Y8P3SeS4 (space group R-3m) / r2SCAN / PDOS(E_F) of yttrium 4d orbitals per eV per atom of Y: 0.48 / PDOS(E_F) of phosphorus 3p orbitals per eV per atom of P: 0.057 / PDOS(E_F) of selenium 4p orbitals per eV per atom of Se: 0.066 / PDOS(E_F) of sulfur 3p orbitals per eV per atom of S: 0.058
AlPt₄Ca₂Ge₃ (space group P4̄m2, no. 115) / r2SCAN / PDOS(E_F) of calcium 3d orbitals per eV per atom of Ca: 0.41 / PDOS(E_F) of platinum 5d orbitals per eV per atom of Pt: 0.48 / PDOS(E_F) of aluminum 3p orbitals per eV per atom of Al: 0.41 / PDOS(E_F) of germanium 4s orbitals per eV per atom of Ge: 0.040 / PDOS(E_F) of germanium 4p orbitals per eV per atom of Ge: 0.52
Ba3LaNb2O9 (space group P-3m1) / r2SCAN / PDOS(E_F) of barium 5d orbitals per eV per atom of Ba: 0.11 / PDOS(E_F) of lanthanum 5d orbitals per eV per atom of La: 0.41 / PDOS(E_F) of lanthanum 4f orbitals per eV per atom of La: 0.042 / PDOS(E_F) of niobium 4d orbitals per eV per atom of Nb: 1.41 / PDOS(E_F) of oxygen 2p orbitals per eV per atom of O: 0.043
AgRhBa₃ (space group P2₁/m, no. 11) / r2SCAN / PDOS(E_F) of barium 5d orbitals per eV per atom of Ba: 0.45 / PDOS(E_F) of rhodium 4d orbitals per eV per atom of Rh: 0.11 / PDOS(E_F) of silver 4d orbitals per eV per atom of Ag: 0.010
YFe2Si2 (space group I4/mmm) / r2SCAN / PDOS(E_F) of yttrium 4d orbitals per eV per atom of Y: 0.32 / PDOS(E_F) of iron 3d orbitals per eV per atom of Fe: 0.31 / PDOS(E_F) of silicon 3p orbitals per eV per atom of Si: 0.14
Ni₂Sc (space group Fd3̄m, no. 227) / r2SCAN / PDOS(E_F) of scandium 3d orbitals per eV per atom of Sc: 0.49 / PDOS(E_F) of nickel 3d orbitals per eV per atom of Ni: 0.47
Sc₄BBr₅ (space group C2/m, no. 12) / r2SCAN / PDOS(E_F) of scandium 3d orbitals per eV per atom of Sc: 1.00 / PDOS(E_F) of boron 2p orbitals per eV per atom of B: 0.053 / PDOS(E_F) of bromine 4p orbitals per eV per atom of Br: 0.033
LaAgAl2Si (space group Imm2) / r2SCAN / PDOS(E_F) of lanthanum 5d orbitals per eV per atom of La: 0.42 / PDOS(E_F) of lanthanum 4f orbitals per eV per atom of La: 0.14 / PDOS(E_F) of silver 4d orbitals per eV per atom of Ag: 0.053 / PDOS(E_F) of aluminum 3p orbitals per eV per atom of Al: 0.15 / PDOS(E_F) of silicon 3p orbitals per eV per atom of Si: 0.17
CoCaC₂ (space group Amm2, no. 38) / r2SCAN / PDOS(E_F) of calcium 3d orbitals per eV per atom of Ca: 0.049 / PDOS(E_F) of cobalt 3d orbitals per eV per atom of Co: 0.30 / PDOS(E_F) of carbon 2p orbitals per eV per atom of C: 0.050
InAg₃Ba₃ (space group Cmcm, no. 63) / r2SCAN / PDOS(E_F) of barium 5d orbitals per eV per atom of Ba: 0.90 / PDOS(E_F) of silver 4d orbitals per eV per atom of Ag: 0.040 / PDOS(E_F) of indium 5s orbitals per eV per atom of In: 0.031 / PDOS(E_F) of indium 5p orbitals per eV per atom of In: 1.15
ReHfNa₂O₆ (space group I4/m, no. 87) / r2SCAN / PDOS(E_F) of hafnium 5d orbitals per eV per atom of Hf: 0.31 / PDOS(E_F) of rhenium 5d orbitals per eV per atom of Re: 1.37 / PDOS(E_F) of oxygen 2p orbitals per eV per atom of O: 0.11
SnPd₂Ba₂ (space group Immm, no. 71) / r2SCAN / PDOS(E_F) of barium 5d orbitals per eV per atom of Ba: 0.42 / PDOS(E_F) of palladium 4d orbitals per eV per atom of Pd: 0.25 / PDOS(E_F) of tin 5s orbitals per eV per atom of Sn: 0.032 / PDOS(E_F) of tin 5p orbitals per eV per atom of Sn: 0.98